DFT results

S4Sn5Te in No. 12 by r²SCAN+rVV10 → optical dielectric constant (real part, 633 nm) 18, imaginary permittivity ε″ at 633 nm 36
tetragonal SnF4(001) covered by hexagonal NbN(10-10) by r²SCAN+rVV10 → shortest film–substrate distance 2.53 Å, interfacial dipole energy -1.37 eV
Ge2Ta2Ti in No. 127 by PET-OMAD-S (machine-learned potential) → heat of formation -0.50 eV/atom
CO2Sc3 in No. 71 by r2SCAN → mean atomic volume 11.6 Å³ per atom
Ag2In2Se3S in C2 by HSE06+SOC → σ/τ (undoped, best-conducting axis, 600 K) 5.1e-05 ×10¹⁸ per Ω m s, σ/τ (undoped, best-conducting axis, 900 K) 0.0043 ×10¹⁸ per Ω m s, undoped electrical conductivity over relaxation time along the second principal axis at 600 K 4.2e-05 ×10¹⁸ per Ω m s, undoped electrical conductivity over relaxation time along the second principal axis at 900 K 0.0037 ×10¹⁸ per Ω m s, undoped σ/τ along the least conducting axis at 600 K 3.9e-05 ×10¹⁸ per Ω m s, undoped σ/τ along the least conducting axis at 900 K 0.0035 ×10¹⁸ per Ω m s
Ga3Ni2RuZr3 in No. 189 by r2SCAN → shear modulus G 76.2 GPa, modulus of elasticity in tension 197 GPa, Poisson's ratio ν 0.29, mass per unit volume 8.09 g/cm^3, bulk modulus B 157 GPa, universal elastic anisotropy (AU) 0.08
BeS5Zn4 in No. 119, +2.4% biaxial strain in the (001) plane by HISS → minimum optical phonon frequency ω_min at the Γ point (imaginary modes negative) 77.10 cm-1
Ga3N8Sr8 in No. 12 by r2SCAN → C44 34.9 GPa, C55 31.4 GPa, C66 38.6 GPa, C15 10.8 GPa, C25 -3.3 GPa, C35 4.8 GPa